GGA-PBEsol gives Y4AgAuZn2 in Pmm2, #25 a volume of the conventional unit cell (8 atoms) of 177.6 Å³.
GGA-PBEsol gives PuPd2Si2 in I4/mmm, #139 a volume of the conventional unit cell of 165.8 Å³, a number of atoms in the cell of 10 and a volume per atom of 16.58 Å³.
BLYP gives cinnabar-type mercury selenide a volume of the conventional unit cell (6 atoms) of 179.0 Å³.
GGA-PBEsol predicts that yttrium dicarbide in C2/m, #12 has a volume of the conventional unit cell of 154.2 Å³ and a number of atoms in the cell of 12.
optB88-vdW predicts that LiAuTe in F-43m has a volume of the conventional unit cell (Z = 4) of 286.0 Å³ and a volume per atom of 23.84 Å³.
revPBE+D3(BJ) predicts that Ga in Cmce has a volume of the conventional unit cell of 154.9 Å³ and a number of atoms in the cell of 8.
r2SCAN+D3(BJ)-ATM gives Mg3TiAg4 in P4/mmm, #123 a volume of the conventional unit cell of 140.3 Å³, a number of atoms in the cell of 8 and a volume per atom of 17.54 Å³.
SCAN gives TaWMoRh in P4mm, #99 a volume of the conventional unit cell (4 atoms) of 62.14 Å³.
GFN1-xTB (tight binding) predicts that ZrWS3Se in P3m1 (remark: doubtful: it relaxed to a cell whose proportions differ from the given one's by over 8%) has a volume of the conventional unit cell of 116.5 Å³ and a number of formula units Z of 1.
r2SCAN+rVV10 gives CaYAgTe2Se in Cmcm a volume of the conventional unit cell (Z = 4) of 653.0 Å³.
LDA gives InGaS3 in Cmc21, #36 a volume of the conventional unit cell of 427.2 Å³ and a number of atoms in the cell of 20.
r2SCAN+SOC gives IrCuAl2 in Cmme, #67 a volume of the conventional unit cell of 212.5 Å³ and a number of atoms in the cell of 16.